Simulation summary

| compound | space group | case | functional | binding energy of one added He atom [eV] | volume that one added He atom takes up [Å³] | change of the cell's net moment with one He atom added [μB] |
|---|---|---|---|---|---|---|
| Al9Nb3Ti4 | P4/mmm, tetragonal | He in an interstitial position | r2SCAN meta-GGA | -3.26 | 7.8 | 0.00 |